| Compound | Symmetry | System | Functional | Result |
|---|---|---|---|---|
| TiIr₂B₄ | #71 | on the lattice of TiCo2B4 | PBEsol+DMFT | γ_el 5.621 mJ/(mol K²) |
| Ni₅Si | #65 | - | r2SCAN | energy above the ground-state hull 28 meV atom⁻¹; cohesive energy per atom 4.92 eV per atom; density of states at the Fermi level 0.82 per eV per atom; bare Sommerfeld coefficient 11.58 mJ/(mol K²); density 8.51 g/cc |
| HfV₄In | #216 | - | r2SCAN | energy above the ground-state hull 87 meV atom⁻¹; cohesive energy per atom 4.57 eV per atom; density of states at the Fermi level 0.87 per eV per atom; bare Sommerfeld coefficient 12.36 mJ/(mol K²); density 8.37 g/cc; formation energy with SOC -0.001 eV per atom |
| Zr₄NbZn₃ | #123 | - | r2SCAN | energy above the ground-state hull 34 meV atom⁻¹; cohesive energy per atom 4.41 eV per atom; density of states at the Fermi level 0.76 per eV per atom; bare Sommerfeld coefficient 14.40 mJ/(mol K²); density 7.16 g/cc |
| Ba2RhPt3Sb4 | P-4m2 | - | r2SCAN | energy above the ground-state hull 19 meV atom⁻¹; cohesive energy per atom 4.54 eV per atom; density of states at the Fermi level 0.58 per eV per atom; bare Sommerfeld coefficient 13.7 mJ/(mol K²); density 9.99 g/cc; formation energy with SOC -0.841 eV per atom |
| CrRu₂Ir₆ | #12 | +0.8% biaxial strain in the (001) plane | PBEsol+DMFT | γ_el 21.294 mJ/(mol K²) |
| CuAu-ordered Ga₂SbAs | - | - | r2SCAN+rVV10 | vibrational entropy S_vib at T = 50 K 18.4 J/(mol K); vibrational entropy S_vib at T = 100 K 50.8 J/(mol K); vibrational entropy S_vib at T = 200 K 104.4 J/(mol K); vibrational entropy S_vib at T = 298 K 140.8 J/(mol K); vibrational entropy S_vib at T = 600 K 208.0 J/(mol K); vibrational entropy S_vib at T = 1000 K 258.8 J/(mol K) |
| YAgAu2Ga2 | P-3m1 | - | r2SCAN | energy above the ground-state hull 23 meV atom⁻¹; cohesive energy per atom 3.79 eV per atom; density of states at the Fermi level 0.44 per eV per atom; bare Sommerfeld coefficient 6.18 mJ/(mol K²); density 10.6 g/cc; formation energy with SOC -0.551 eV per atom |
| Sc₈Ga₂Sn | #12 | - | r2SCAN | energy above the ground-state hull 61 meV atom⁻¹; cohesive energy per atom 4.16 eV per atom; density of states at the Fermi level 0.86 per eV per atom; bare Sommerfeld coefficient 22.3 mJ/(mol K²); density 4.26 g/cc; formation energy with SOC -0.420 eV per atom |
| LiGdCu2P2 | P-3m1 | - | r2SCAN | energy above the ground-state hull 0.0 meV atom⁻¹; cohesive energy per atom 4.26 eV per atom; density of states at the Fermi level 0.05 per eV per atom; bare Sommerfeld coefficient 0.66 mJ/(mol K²); density 6.46 g/cc |
| Cu2GaSeS2 | Cc | - | r2SCAN | energy above the ground-state hull 6 meV atom⁻¹; cohesive energy per atom 3.72 eV per atom; density of states at the Fermi level 0.49 per eV per atom; bare Sommerfeld coefficient 6.84 mJ/(mol K²); density 4.91 g/cc |
| Sr₃In₂Si₄ | #12 | - | r2SCAN | energy above the ground-state hull 110 meV atom⁻¹; cohesive energy per atom 3.59 eV per atom; density of states at the Fermi level 0.14 per eV per atom; bare Sommerfeld coefficient 3.06 mJ/(mol K²); density 4.34 g/cc |
| ScFeNiP₂ | #119 | - | r2SCAN | energy above the ground-state hull 40 meV atom⁻¹; cohesive energy per atom 4.94 eV per atom; density of states at the Fermi level 0.36 per eV per atom; bare Sommerfeld coefficient 4.25 mJ/(mol K²); density 5.67 g/cc |
| Sc2NiGa8 | P4/mmm | - | r2SCAN, quasi-harmonic to first order, at constant pressure, with the electrons' part, if any | r2SCAN-calculated heat capacity Cp at 300 K 271 J/(mol K) |
| TaV2N | C2/m | (001) surface, 11.3 Å film | PBEsol+DMFT | γ_el 24.460 mJ/(mol K²) |
| Sr4Pd | I4/mmm | - | r2SCAN+rVV10 | energy above the ground-state hull 7 meV atom⁻¹; cohesive energy per atom 2.71 eV per atom; density of states at the Fermi level 0.72 per eV per atom; bare Sommerfeld coefficient 8.55 mJ/(mol K²); density 3.35 g/cc |
| BaPt2Sn2 | C2/m | - | r2SCAN | energy above the ground-state hull 50 meV atom⁻¹; cohesive energy per atom 4.80 eV per atom; density of states at the Fermi level 0.35 per eV per atom; bare Sommerfeld coefficient 4.10 mJ/(mol K²); density 9.93 g/cc; formation energy with SOC -0.788 eV per atom |
| ScCoCuSn | F-43m | - | PBEsol+DMFT | γ_el 11.028 mJ/(mol K²) |
| Ti₂Cu₃ | #129 | +2.25% shear strain between [100] and [001] | PBEsol+DMFT | γ_el 12.295 mJ/(mol K²) |
| Sc3CuAl3Sn2 | P-62m | - | r2SCAN | energy above the ground-state hull 41 meV atom⁻¹; cohesive energy per atom 4.23 eV per atom; density of states at the Fermi level 0.46 per eV per atom; bare Sommerfeld coefficient 9.72 mJ/(mol K²); density 4.93 g/cc; formation energy with SOC -0.530 eV per atom |
| CaCo₄Sn₆ | #121 | - | PBEsol+DMFT | γ_el 16.21 mJ/(mol K²) |
| Cu₉In₄ | #215 | - | r2SCAN | energy above the ground-state hull 16 meV atom⁻¹; cohesive energy per atom 3.46 eV per atom; density of states at the Fermi level 0.18 per eV per atom; bare Sommerfeld coefficient 5.6 mJ/(mol K²); density 9.11 g/cc |
| ScHfCoCu | F-43m | - | r2SCAN | energy above the ground-state hull 90 meV atom⁻¹; cohesive energy per atom 5.00 eV per atom; density of states at the Fermi level 0.52 per eV per atom; bare Sommerfeld coefficient 4.92 mJ/(mol K²); density 8.86 g/cc; formation energy with SOC -0.255 eV per atom |
| MoPd₂Pt₃ | #65 | - | r2SCAN | energy above the ground-state hull 33 meV atom⁻¹; cohesive energy per atom 5.34 eV per atom; density of states at the Fermi level 0.77 per eV per atom; bare Sommerfeld coefficient 10.92 mJ/(mol K²); density 16.43 g/cc; formation energy with SOC -0.188 eV per atom |